Simulation summary

* TaFeCoNi (Pmmm, orthorhombic): DFT (r2SCAN) ρ × λ (worst axis) 18.7 ×10⁻¹⁶ Ω m², spin polarization P of the electric current -51 %
* IrPtGeSi (Pmn21): PET-OMat-S (machine-learned potential) (remark: without LO-TO splitting) highest-frequency Γ mode without LO–TO splitting 381 cm-1
* PdGeS3 (C2/m), Pd vacancy: r2SCAN+rVV10 with HSE06 band edges (-1/-2) CTL above the VBM 1.44 eV, (-1/-2) CTL below the CBM 0.78 eV
* C11H18O4 (P-1, triclinic): r2SCAN+rVV10 average atomic basin volume of carbon from Bader analysis 7.7 Å³, average atomic basin volume of hydrogen from Bader analysis 6.4 Å³, average atomic basin volume of oxygen from Bader analysis 15.7 Å³